At the DFT-LDA level, Si3N [P6322] shows a formation energy per atom of 0.52 eV atom⁻¹.
According to DFT (PBEsol), the (10-10) surface of YbMgSn [P-62m] (19.5 Å film) has a surface energy γ of 1.07 J m⁻².